Calculated properties

Calculations on InGa4As2P3 (R3m) with DFT-PBEsol yield a directionally averaged hole effective mass (harmonic mean) of 0.140 mₑ. With GLLB-SC, we obtain for WTe2 (P-6m2) (-1.5% biaxial strain in the (0001) plane, other dimensions held) a directionally averaged hole effective mass (harmonic mean) of 0.616 mₑ. Calculations on Mo1 S1 Se3 W1 (Pmc21, orthorhombic) with r2SCAN+D3(BJ) yield a directionally averaged hole effective mass (harmonic mean) of 0.847 mₑ. Calculations on Mg1 O6 Si2 Sn1 (R-3, rhombohedral) (R3 order with 75% unlike pairs) with r2SCAN+rVV10 (remark: doubtful) yield a directionally averaged hole effective mass (harmonic mean) of 0.969 mₑ. With DFT (r2SCAN), we obtain for BaHfS3 (C2/m) a directionally averaged hole effective mass (harmonic mean) of 0.555 mₑ. With DFT (LDA), we obtain for C4H3BrN2 (P21/c, monoclinic) (at 2 GPa) a directionally averaged hole effective mass (harmonic mean) of 1.402 mₑ. Calculations on Cs1 In1 O2 (R-3m, rhombohedral) with DFT (r2SCAN) (remark: doubtful: two programs disagree under PBEsol) yield a directionally averaged hole effective mass (harmonic mean) of 0.985 mₑ. Calculations on Pt1 S7 Sn3 Te1 (R3m, rhombohedral) (+3% uniaxial strain along [0001]) with DFT (r2SCAN) yield a directionally averaged hole effective mass (harmonic mean) of 0.893 mₑ, an energy relative to the unstrained structure of 6.453 meV atom⁻¹ and a uniaxial stress (+ tensile, − compressive) of 2.884 GPa. With DFT-PBEsol, we obtain for Br6 Ga1 Lu1 Rb2 (R-3, rhombohedral) (remark: doubtful) a directionally averaged hole effective mass (harmonic mean) of 0.757 mₑ. Calculations on Al1 Ca1 Ga1 S4 (Cmcm, orthorhombic) with mTASK (remark: doubtful) yield a directionally averaged hole effective mass (harmonic mean) of 1.491 mₑ. With DFT (r2SCAN), we obtain for CsRbSrSn2S4 (Cm) a directionally averaged hole effective mass (harmonic mean) of 0.636 mₑ and an excess enthalpy over a mechanical mixture of C2/m Cs2SrSn2S4 and C2/m Rb2SrSn2S4 of 2.233 meV atom⁻¹. Calculations on Ag2 Cu1 Sc3 Se6 (P-31m, trigonal) with DFT (r2SCAN) yield a directionally averaged hole effective mass (harmonic mean) of 0.306 mₑ, a Hill-averaged shear modulus GH of 20.94 GPa, a modulus of elasticity (Hill average) of 57.26 GPa, a ν_VRH of 0.367, a speed of sound (longitudinal, polycrystalline) of 4.134 km/s and a vt (polycrystal) of 1.893 km/s.